First-principles data

formula	space group	theory	E_hull [meV/atom]	cohesive energy E_c [eV per atom]	D(E_F) [per eV per atom]	bare linear specific-heat coefficient γ_b [mJ/(mol K²)]	calculated density [g/cc]
Nb2NiPd9	No. 123	r2SCAN meta-GGA	39	4.84	0.37	10.4	11.14